Computed values

According to DFT (r2SCAN), tetragonal CuAs₂O₆ (P4₂/mnm, tetragonal) has a calculated bandgap energy of 0.00 eV.

At the DFT (r2SCAN) level, tetragonal YIn₂ (I4₁/amd, tetragonal) shows a calculated bandgap energy of 0.00 eV.